With N12, we obtain for Ba2AgZn3 (Fmmm, orthorhombic) a DOS near EF (about ±0.4 eV) of 0.734 states/eV per atom.
Calculations on zinc at the arsenic position (ZnAs) (next to 6 Zr) in HfZr3Sb2As2 (P3m1, trigonal) (1 in 8) with HSE yield a DOS near EF (about ±0.4 eV) of 0.340 states/eV per atom.